orthorhombic Sr2ZnSi [Amm2, #38]; r²SCAN (remark: doubtful); electron-phonon interaction constant lambda: 0.393; 300 K electron mean free path: 3.556 nm
orthorhombic VCr2Ir3 [Cmmm, #65]; r²SCAN; slope of ln(magnetic moment) vs. ln(volume): 1.50; bulk modulus of elasticity: 258 GPa
tetragonal Ga2SiSe [I-42d, #122], Se self-interstitial (Se_i), in the growth environment that most promotes this defect; r²SCAN with HSE06 band edges (remark: further charges may be stable); formation energy ΔEf with the Fermi level at the center of the bandgap: 2.92 eV
KNpB12 [Fm-3m]; r²SCAN; computed E_gap: 0.00 eV
monoclinic Mg2Au3Ag4 [C2/m, #12], (100)-oriented surface, 8.7 Å thick film; HSE; electronic DOS in a window of about ±0.2 eV centered on the Fermi energy: 0.247 states/eV per atom
tetragonal YAgSe2 [P-421m, #113]; r²SCAN; single-axis rms displacement u_rms (Ag, 0 K): 0.052 Å; single-axis rms displacement u_rms (Y, 0 K): 0.042 Å; single-axis rms displacement u_rms (Se, 0 K): 0.044 Å
CdZnTeSe [R3m]; r²SCAN+rVV10; G-modulus: 19 GPa; Young's modulus (Y): 51 GPa
rhombohedral ordered Cd0.375Hg0.125Zn0.5Se [R3m, #160]; r²SCAN; volume per atom: 25.8 Å³/atom
amorphous Si74Ge10Al8Zn8 oxide; r²SCAN (remark: a learned potential made the glass); low-frequency dielectric constant: 4.501
La5RuAg4 [P4/mmm]; r²SCAN; ħω_p: 3.50 eV; rms band velocity at the Fermi level: 3.98 ×10⁵ m/s; product of electrical resistivity ρ and carrier mean free path λ: 17.1 ×10⁻¹⁶ Ω m²; minimum plasma frequency: 2.72 eV; maximum Drude plasma frequency: 3.83 eV; ρλ product along the best axis: 14.3 ×10⁻¹⁶ Ω m²
NaPbPdF6 [P42nm]; r²SCAN; hull distance: 61 meV atom⁻¹; cohesive energy: 3.63 eV per atom; density ρ: 5.24 g/cm^3; formation energy per atom including spin-orbit coupling: -2.121 eV per atom
amorphous Hf62Ta28Bi10 oxide; r²SCAN+rVV10 (remark: a learned potential made the glass); density ρ: 8.907 g/cm^3; Young's modulus (Y): 123.603 GPa; average coordination number of the cations: 6.214; average distance between bonded atoms: 2.095 Å; formation energy: -3.337 eV per atom
rhombohedral Y2MgPdO6 [R-3, #148]; r²SCAN shifted to the HSE06 gap; static index of refraction (electronic only): 2.21; high-frequency dielectric constant: 4.90; real refractive index (589 nm): 2.30; double refraction at long wavelengths: 0.021; Δn(589 nm): 0.015; νd: 19
monoclinic Ba3LaO4 [C2/m, #12]; GGA-PBEsol; elastic Debye temperature θD: 317.7 K
Ag2AlCr2S6 [C2/m]; r²SCAN (remark: without LO-TO splitting); highest optical phonon frequency at Γ: 414 cm⁻¹
Mg2Co [I4/mcm]; r²SCAN; unsigned quadrupole coupling constant (QCC) of Co: 19.9 MHz; maximum cobalt nuclear quadrupole resonance (NQR) frequency: 4.27 MHz
monoclinic CsH2N [P21/m, #11], (110)-oriented surface, 9.6 Å thick film; HSE; surface energy per unit area: 0.04 J/m^2
tetragonal Sr3MgIn2 [P4/mmm, #123]; PET-OMat-S (machine-learned potential); min. optical phonon freq. at Γ (imag. as negative): 51.10 cm⁻¹
orthorhombic PbIn2O5 [Cmcm, #63]; HSE; magnetization M: 0.00 μB/atom
monoclinic Y2NiCoO6 [P21/c, #14]; r²SCAN+U; RMS atomic displacement (Y, a axis, 298 K): 0.069 Å; root-mean-square displacement of yttrium atoms along b at 298 K: 0.063 Å; root mean square atomic displacement (Y, ∥ c, 298 K): 0.067 Å; RMS atomic displacement (Ni, a axis, 298 K): 0.062 Å; root-mean-square displacement of nickel atoms along b at 298 K: 0.062 Å; root mean square atomic displacement (Ni, ∥ c, 298 K): 0.059 Å
monoclinic Na2CeSb2S6 [C2/m, #12]; r²SCAN+rVV10; shortest Sb–S distance: 2.68 Å; shortest Ce–S distance: 2.69 Å; shortest Na–S distance: 2.88 Å
monoclinic SrGa2Ge2O8 [P21/c, #14], O vacancy defect (Vac_O), Wyck. 4e, frac. coords [0.02, 0.08, 0.31]; DD-RSH-CAM (remark: further charges may be stable); ε(2+/0) − Ev: 4.14 eV; Ec − ε(2+/0): 3.46 eV
VNi4Zn3 [P4/mmm]; r²SCAN; bare intraband plasma frequency ħω_p: 5.01 eV; lowest of the three principal unscreened plasma energies: 4.89 eV; position of the lowest plasmon resonance: 13.57 eV; −ε1/ε2 at 633 nm: 0.35; αs (opaque sample): 36 %; daylight transmittance of a 10 nm film: 24 %
tetragonal V3O4 [I41/amd, #141]; HSE; mean AM spin splitting at the HSE06 level: 0.048 eV